Calculated properties

When K7NaNb8O16F16 [P1] is calculated with r2SCANh, the unit cell volume is 730.1 Å³, the number of formula units Z is 1 and the volume per atom is 15.21 Å³. When Rb2PdF5 [P4/mmm] is calculated with SevenNet-l3i5 (machine-learned potential), the cell volume is 165.9 Å³, the number of atoms in the cell is 8 and the volume per atom is 20.74 Å³. We ran PBEsol on Ni3Pd3Sn2 [Pmm2] and found that its conventional cell volume is 113.6 Å³ and its number of atoms in the cell is 8. We ran r2SCAN on AgCuTl2S4 [I-4] and found that its unit-cell volume is 383.1 Å³ and its number of formula units Z is 2. We ran PET-MAD-S 1.6 (machine-learned potential) on CuLuSe2 [P3m1] and found that its unit cell volume (Z = 1) is 103.5 Å³. When L1₁-ordered PtCu is calculated with PBE, the cell volume (hexagonal axes, 6 atoms) is 84.05 Å³ and the volume per atom is 14.01 Å³. We ran r2SCAN on OsSi4Sb4 [P1] and found that its volume of the conventional unit cell is 207.0 Å³ and its number of formula units Z is 1. When tetraiodosilane [Pa-3] is calculated with PET-OMat (a learned potential that was trained on PBE), at its own relaxed structure and not DFT's, the unit cell volume (Z = 8) is 2276 Å³ and the volume per atom is 56.90 Å³. We ran PBEsol on OsFeP4 [P2/m] and found that its cell volume (Z = 1) is 81.00 Å³. We ran rigid-ion Morse (force field) on GeSi2O6 [C2] and found that its cell volume V (Z = 2) is 247.4 Å³. We ran rev-vdW-DF2 on nitrogen [Pa-3] and found that its volume of the unit cell is 170.9 Å³ and its number of atoms in the cell is 8. We ran optB86b-vdW on MgPtI6 [P312] and found that its cell volume is 290.3 Å³ and its number of formula units Z is 1. When B4AlNSb4 [R3m] is calculated with SevenNet-0 (machine-learned potential), the conventional cell volume (hexagonal axes, 30 atoms) is 508.5 Å³. When CaB2PtO6 [R-3] is calculated with PET-OMat-S (machine-learned potential), the unit cell volume (hexagonal axes, Z = 3) is 329.0 Å³. We ran r2SCAN on Rb4Au7Sn2 [R-3m] and found that its cell volume (hexagonal axes, Z = 3) is 1186 Å³. We ran r2SCAN+rVV10 on AlBP2 [Amm2] (remark: doubtful: it relaxed to a cell whose proportions differ from the given one's by over 8%) and found that its volume of the conventional unit cell is 476.8 Å³, its number of formula units Z is 6 and its volume per atom is 19.87 Å³. We ran r2SCAN on ScMnPt2 [Pmmm] and found that its volume of the conventional unit cell (Z = 1) is 65.12 Å³. When Hf3PbO [Cmcm] is calculated with r2SCAN, the volume of the conventional unit cell (20 atoms) is 361.2 Å³. We ran r2SCAN+rVV10 on beryllium metaphosphate [Cc] and found that its unit cell volume is 1056 Å³, its number of atoms in the cell is 72 and its volume per atom is 14.66 Å³. We ran PET-OMat-S (machine-learned potential) on Mn2PtNi5 [Pmmm] and found that its unit cell volume (Z = 1) is 95.45 Å³ and its volume per atom is 11.93 Å³. We ran r2SCAN on Hg5ZnS3Se3 [P3m1] and found that its cell volume is 320.6 Å³ and its number of formula units Z is 1. When VTaC2 [R-3m] is calculated with PBE, the volume of the unit cell (hexagonal axes) is 122.4 Å³ and the number of atoms in the cell is 12. When C2H4N2Se2 [P21/c] is calculated with PET-OMAD-S+D3(BJ) (machine-learned potential) (remark: doubtful: it relaxed to a cell whose proportions differ from the given one's by over 8%), the volume of the unit cell (Z = 2) is 238.4 Å³. We ran r2SCAN on Ba2SnPbZr4O12 [Amm2] and found that its unit cell volume is 588.7 Å³ and its number of formula units Z is 2.